{"formula": "ZnCoZr4", "sg": "No. 124", "xc": "r2SCAN meta-GGA", "electrons per atom (filled shells, Zr 4d)": 3.2, "band centre from the Fermi level (filled shells, Zr 4d) [eV]": -1.43, "electrons per atom (filled shells, Co 3d)": 7.9, "band centre from the Fermi level (filled shells, Co 3d) [eV]": -1.98, "electrons per atom (filled shells, Zn 3d)": 9.9, "band centre from the Fermi level (filled shells, Zn 3d) [eV]": -7.29}
{"formula": "InCuNb", "sg": "No. 107", "xc": "r2SCAN meta-GGA", "electrons per atom (filled shells, Nb 4d)": 4.4, "band centre from the Fermi level (filled shells, Nb 4d) [eV]": -2.15, "electrons per atom (filled shells, Cu 3d)": 9.7, "band centre from the Fermi level (filled shells, Cu 3d) [eV]": -3.62, "electrons per atom (filled shells, In 5s)": 1.0, "band centre from the Fermi level (filled shells, In 5s) [eV]": -6.76}
{"formula": "HgKAsO4", "sg": "No. 82", "xc": "r2SCAN meta-GGA", "electrons per atom (filled shells, K 3p)": 6.0, "band centre from the valence band top (filled shells, K 3p) [eV]": -11.07, "electrons per atom (filled shells, Hg 5d)": 9.9, "band centre from the valence band top (filled shells, Hg 5d) [eV]": -4.46, "electrons per atom (filled shells, As 4s)": 0.5, "band centre from the valence band top (filled shells, As 4s) [eV]": -8.11}
{"formula": "BaPa2Se5", "sg": "I4/mcm", "xc": "r2SCAN+rVV10", "electrons per atom (filled shells, Ba 5p)": 6.0, "band centre from the Fermi level (filled shells, Ba 5p) [eV]": -13.93, "electrons per atom (filled shells, Pa 6d)": 2.6, "electrons per atom (filled shells, Pa 5f)": 1.7, "band centre from the Fermi level (filled shells, Pa 5f) [eV]": -1.69, "electrons per atom (filled shells, Se 4p)": 4.5}
{"formula": "Sr2AlSbS5", "sg": "Cmc21", "xc": "r2SCAN meta-GGA", "electrons per atom (filled shells, Al 3p)": 1.6, "electrons per atom (filled shells, Sb 5s)": 1.9, "band centre from the valence band top (filled shells, Sb 5s) [eV]": -7.89, "electrons per atom (filled shells, Sb 5p)": 2.3, "electrons per atom (filled shells, S 3p)": 5.0, "band centre from the valence band top (filled shells, S 3p) [eV]": -2.45}
{"formula": "TeSe2", "sg": "No. 1", "xc": "r2SCAN+rVV10", "electrons per atom (filled shells, Te 5s)": 1.9, "band centre from the valence band top (filled shells, Te 5s) [eV]": -11.19, "electrons per atom (filled shells, Te 5p)": 3.9, "band centre from the valence band top (filled shells, Te 5p) [eV]": -3.07, "electrons per atom (filled shells, Se 4p)": 4.1, "band centre from the valence band top (filled shells, Se 4p) [eV]": -3.32}
{"formula": "ZnNi8Ge2", "sg": "No. 12", "xc": "r2SCAN meta-GGA", "electrons per atom (filled shells, Ge 4p)": 3.1, "band centre from the Fermi level (filled shells, Ge 4p) [eV]": -4.81}
{"formula": "Ag3NiBr8", "sg": "C2/m", "xc": "r2SCAN+U+rVV10", "electrons per atom (filled shells, Ag 4d)": 9.6, "band centre from the Fermi level (filled shells, Ag 4d) [eV]": -3.61, "electrons per atom (filled shells, Ni 3d)": 8.3, "band centre from the Fermi level (filled shells, Ni 3d) [eV]": -4.04, "electrons per atom (filled shells, Br 4p)": 5.4, "band centre from the Fermi level (filled shells, Br 4p) [eV]": -2.55}
{"formula": "CsK2LaI6", "sg": "R3", "xc": "r2SCAN+rVV10", "electrons per atom (filled shells, Cs 5p)": 6.0, "band centre from the valence band top (filled shells, Cs 5p) [eV]": -7.02, "electrons per atom (filled shells, K 3p)": 6.0, "band centre from the valence band top (filled shells, K 3p) [eV]": -12.36, "electrons per atom (filled shells, La 5d)": 1.7, "electrons per atom (filled shells, La 4f)": 0.2}
{"formula": "MgCo6As3P", "sg": "P-6m2", "xc": "r2SCAN meta-GGA", "electrons per atom (filled shells, Co 3d)": 8.0, "band centre from the Fermi level (filled shells, Co 3d) [eV]": -2.01, "electrons per atom (filled shells, As 4s)": 1.6, "band centre from the Fermi level (filled shells, As 4s) [eV]": -12.34, "electrons per atom (filled shells, As 4p)": 3.9, "band centre from the Fermi level (filled shells, As 4p) [eV]": -4.83}
{"formula": "ZnIr4La2As3", "sg": "No. 115", "xc": "r2SCAN meta-GGA", "electrons per atom (filled shells, Zn 3d)": 9.9, "band centre from the Fermi level (filled shells, Zn 3d) [eV]": -7.65, "electrons per atom (filled shells, As 4s)": 1.5, "band centre from the Fermi level (filled shells, As 4s) [eV]": -12.49, "electrons per atom (filled shells, As 4p)": 3.5, "band centre from the Fermi level (filled shells, As 4p) [eV]": -5.03}
{"formula": "MnSb3", "sg": "No. 62", "xc": "r2SCAN meta-GGA", "electrons per atom (filled shells, Mn 3d)": 5.5, "band centre from the Fermi level (filled shells, Mn 3d) [eV]": -3.46, "electrons per atom (filled shells, Sb 5s)": 1.8, "band centre from the Fermi level (filled shells, Sb 5s) [eV]": -9.53, "electrons per atom (filled shells, Sb 5p)": 3.4, "band centre from the Fermi level (filled shells, Sb 5p) [eV]": -3.11}
{"formula": "Bi2AlNaK2", "sg": "No. 72", "xc": "r2SCAN+rVV10", "electrons per atom (filled shells, K 3p)": 6.0, "band centre from the valence band top (filled shells, K 3p) [eV]": -14.80, "electrons per atom (filled shells, Al 3p)": 1.9, "electrons per atom (filled shells, Bi 6s)": 1.7, "band centre from the valence band top (filled shells, Bi 6s) [eV]": -10.11, "electrons per atom (filled shells, Bi 6p)": 4.2}
{"formula": "PrAs", "sg": "No. 123", "xc": "r2SCAN+rVV10", "electrons per atom (filled shells, Pr 5d)": 2.1, "electrons per atom (filled shells, As 4s)": 1.6, "band centre from the Fermi level (filled shells, As 4s) [eV]": -10.59, "electrons per atom (filled shells, As 4p)": 3.7, "band centre from the Fermi level (filled shells, As 4p) [eV]": -2.59}
{"formula": "LaCuF5", "sg": "C2/c", "xc": "r2SCAN+U", "electrons per atom (filled shells, La 5d)": 0.9, "band centre from the valence band top (filled shells, La 5d) [eV]": -3.26, "electrons per atom (filled shells, La 4f)": 0.2, "band centre from the valence band top (filled shells, La 4f) [eV]": -2.58, "electrons per atom (filled shells, Cu 3d)": 9.1, "band centre from the valence band top (filled shells, Cu 3d) [eV]": -2.69}
{"formula": "Ru10Nb3Zr3B4", "sg": "No. 38", "xc": "r2SCAN meta-GGA", "electrons per atom (filled shells, Zr 4d)": 2.8, "band centre from the Fermi level (filled shells, Zr 4d) [eV]": -2.71, "electrons per atom (filled shells, Nb 4d)": 4.0, "band centre from the Fermi level (filled shells, Nb 4d) [eV]": -2.96, "electrons per atom (filled shells, Ru 4d)": 7.2, "band centre from the Fermi level (filled shells, Ru 4d) [eV]": -2.89}
{"formula": "Al3Ga6Zn2", "sg": "No. 166", "xc": "r2SCAN meta-GGA", "electrons per atom (filled shells, Al 3p)": 1.9, "band centre from the Fermi level (filled shells, Al 3p) [eV]": -4.89}
{"formula": "PtCoMgSc", "sg": "No. 216", "xc": "r2SCAN meta-GGA", "electrons per atom (filled shells, Sc 3d)": 2.0, "band centre from the Fermi level (filled shells, Sc 3d) [eV]": -2.31, "electrons per atom (filled shells, Co 3d)": 8.0, "band centre from the Fermi level (filled shells, Co 3d) [eV]": -1.64, "electrons per atom (filled shells, Pt 5d)": 9.1, "band centre from the Fermi level (filled shells, Pt 5d) [eV]": -3.65}
{"formula": "Ga3Zn9Cr2", "sg": "No. 164", "xc": "r2SCAN meta-GGA", "electrons per atom (filled shells, Cr 3d)": 5.6, "band centre from the Fermi level (filled shells, Cr 3d) [eV]": -1.94, "electrons per atom (filled shells, Zn 3d)": 10, "band centre from the Fermi level (filled shells, Zn 3d) [eV]": -7.71, "electrons per atom (filled shells, Ga 4s)": 1.2, "band centre from the Fermi level (filled shells, Ga 4s) [eV]": -6.78}
{"formula": "Mg4CoSn", "sg": "Immm", "xc": "r2SCAN meta-GGA", "electrons per atom (filled shells, Co 3d)": 8.1, "band centre from the Fermi level (filled shells, Co 3d) [eV]": -1.89, "electrons per atom (filled shells, Sn 5s)": 1.8, "band centre from the Fermi level (filled shells, Sn 5s) [eV]": -7.55, "electrons per atom (filled shells, Sn 5p)": 4.4, "band centre from the Fermi level (filled shells, Sn 5p) [eV]": -2.59}
{"formula": "Sn4Ir3RhCa2", "sg": "No. 115", "xc": "r2SCAN meta-GGA", "electrons per atom (filled shells, Sn 5p)": 2.8, "band centre from the Fermi level (filled shells, Sn 5p) [eV]": -3.57}
{"formula": "TiCr5La5BaO18", "sg": "No. 143", "xc": "r2SCAN+U", "electrons per atom (filled shells, Cr 3d)": 4.1, "band centre from the valence band top (filled shells, Cr 3d) [eV]": -2.35, "electrons per atom (filled shells, Ti 3d)": 1.9, "band centre from the valence band top (filled shells, Ti 3d) [eV]": -4.14, "electrons per atom (filled shells, O 2p)": 4.9, "band centre from the valence band top (filled shells, O 2p) [eV]": -3.16}
{"formula": "La4Sb3Te", "sg": "No. 139", "xc": "r2SCAN+rVV10", "electrons per atom (filled shells, La 5d)": 2.0, "electrons per atom (filled shells, La 4f)": 0.2, "band centre from the Fermi level (filled shells, La 4f) [eV]": -1.92, "electrons per atom (filled shells, Sb 5s)": 1.5, "band centre from the Fermi level (filled shells, Sb 5s) [eV]": -9.08, "electrons per atom (filled shells, Sb 5p)": 3.7}
{"formula": "CeIr2Zn20", "sg": "Fd-3m", "xc": "r2SCAN meta-GGA", "electrons per atom (filled shells, Ce 5d)": 3.9, "band centre from the Fermi level (filled shells, Ce 5d) [eV]": -2.21, "electrons per atom (filled shells, Ce 4f)": 1.1, "band centre from the Fermi level (filled shells, Ce 4f) [eV]": -0.29, "electrons per atom (filled shells, Ir 5d)": 8.6, "band centre from the Fermi level (filled shells, Ir 5d) [eV]": -3.27}